Rb2Ba4S5 (P-3m1) by r²SCAN+rVV10 -> conventional cell volume 368.1 Å³, number of formula units Z 1, volume per atom 33.46 Å³
Ba1 Nb3 O9 Sr2 (No. 164) by AM05 -> cell volume 198.2 Å³, number of formula units Z 1
Ag4 O9 Y4 (No. 160) by r2SCAN meta-GGA -> volume of the unit cell (hexagonal axes) 784.9 Å³, number of atoms in the cell 51
Ni2 O4 Pd1 (No. 65) by SevenNet-0 (machine-learned potential) (remark: not the ground state) -> cell volume (Z = 2) 153.8 Å³
IrPt3 (Pmmm) by HSE06 hybrid DFT -> cell volume (Z = 1) 59.39 Å³, volume per atom 14.85 Å³
Cu2Ag8In (C2/m) by r2SCAN meta-GGA -> unit cell volume 366.7 Å³, number of formula units Z 2
KBeN (I4/mmm) by r2SCAN meta-GGA -> conventional cell volume 448.8 Å³, number of atoms in the cell 24
Al2 N2 O3 Si1 Sr1 (No. 19) by r2SCAN meta-GGA -> volume of the unit cell 450.0 Å³, number of atoms in the cell 36
cubic Laves phase yttrium dialuminide by r2SCAN meta-GGA -> cell volume 483.6 Å³, number of formula units Z 8
SiSn (R3m) by DFT (PBEsol) -> unit-cell volume (hexagonal axes) 804.8 Å³, number of formula units Z 15
Ge2 La2 Pt1 (No. 141) by r2SCAN meta-GGA -> cell volume 995.2 Å³, number of formula units Z 8
nickel monoselenide (No. 160) by r2SCAN meta-GGA -> volume of the conventional unit cell (hexagonal axes) 284.0 Å³, number of atoms in the cell 18, volume per atom 15.78 Å³